Computed values

According to DFT-r2SCAN, trigonal La3ScAl8 in P3m1, trigonal has a bare Drude plasma energy of 3.22 eV, a minimum unscreened ħω_p over polarizations of 3.13 eV, a lowest plasmon energy ħω_pl of 13.39 eV, a plasmonic FOM (−Re ε/Im ε) at 633 nm of 0.06, a solar absorptance αs (opaque) of 37 % and a fraction of daylight transmitted by a 10-nm-thick film of 15 %.
According to DFT-r2SCAN, orthorhombic HfNb5Mo6 in Immm, orthorhombic has a bare Drude plasma energy of 7.33 eV, a minimum unscreened ħω_p over polarizations of 6.89 eV, a lowest plasmon energy ħω_pl of 10.95 eV, a plasmonic FOM (−Re ε/Im ε) at 633 nm of 0.16, a solar absorptance αs (opaque) of 32 % and a fraction of daylight transmitted by a 10-nm-thick film of 21 %.
At the DFT-r2SCAN level, rhombohedral Ba2AgAu6Si in R-3m, rhombohedral shows a bare Drude plasma energy of 4.23 eV, a minimum unscreened ħω_p over polarizations of 2.86 eV, a plasmonic FOM (−Re ε/Im ε) at 633 nm of 0.33, a solar absorptance αs (opaque) of 40 %, a fraction of daylight transmitted by a 10-nm-thick film of 35 % and a hyperbolic bandwidth of 0.00 eV.
According to DFT-r2SCAN, monoclinic Ca2Mg3Pt2 in C2/m, monoclinic has a bare Drude plasma energy of 4.61 eV, a minimum unscreened ħω_p over polarizations of 4.14 eV, a lowest plasmon energy ħω_pl of 9.11 eV, a plasmonic FOM (−Re ε/Im ε) at 633 nm of 1.3, a solar absorptance αs (opaque) of 32 % and a fraction of daylight transmitted by a 10-nm-thick film of 44 %.
According to r2SCAN+rVV10, orthorhombic Hg2SnI2 in Cmmm, orthorhombic has a bare Drude plasma energy of 1.66 eV, a minimum unscreened ħω_p over polarizations of 0.58 eV, a lowest plasmon energy ħω_pl of 7.74 eV, a solar absorptance αs (opaque) of 56 % and a hyperbolic bandwidth of 1.28 eV.
At the DFT-r2SCAN level, tetragonal CaRhPdGa2 in I-4m2, tetragonal shows a bare Drude plasma energy of 4.83 eV, a minimum unscreened ħω_p over polarizations of 4.38 eV, a lowest plasmon energy ħω_pl of 13.01 eV, a plasmonic FOM (−Re ε/Im ε) at 633 nm of 0.30, a solar absorptance αs (opaque) of 38 % and a fraction of daylight transmitted by a 10-nm-thick film of 28 %.
According to r2SCAN+rVV10, rhombohedral Hf2BCl2 in R-3m, rhombohedral has a bare Drude plasma energy of 4.01 eV, a minimum unscreened ħω_p over polarizations of 0.42 eV, a lowest plasmon energy ħω_pl of 11.71 eV, an interband absorption onset energy of 1.26 eV and a solar absorptance αs (opaque) of 61 %.
At the DFT-r2SCAN level, hexagonal BaCaGa2Si2 in P63/mmc, hexagonal shows a bare Drude plasma energy of 3.32 eV, a minimum unscreened ħω_p over polarizations of 2.74 eV, a lowest plasmon energy ħω_pl of 12.17 eV, a solar absorptance αs (opaque) of 56 %, a fraction of daylight transmitted by a 10-nm-thick film of 28 % and a hyperbolic bandwidth of 0.00 eV.